Calculations on a neutral vacant Mg site (Va_Mg) (next to 1 Ca, 10 Mg and 1 Zr) in ZrMg14Ca [P-6m2] (32-atom simulation cell) with HSE12s (remark: doubtful) yield a density of states within about 0.4 eV of the Fermi level of 0.460 states/eV per atom.
Calculations on CrMgP2O7 [C2] with r2SCAN+U yield a mean Bader basin volume (Mg) of 4.7 Å³, a mean Bader basin volume (Cr) of 11.3 Å³, a mean Bader basin volume (P) of 2.7 Å³ and a mean Bader basin volume (O) of 14.2 Å³.
Calculations on SnPbTi2O6 [I4mm] with DFT-PBEsol (remark: doubtful) yield a mean electron mass of 0.91 m_e.
With DFT-r2SCAN, we obtain for Zr2SiP3 [P-4m2] a mean Bader basin volume (Zr) of 12.8 Å³, a mean Bader basin volume (Si) of 15.4 Å³ and a mean Bader basin volume (P) of 20.2 Å³.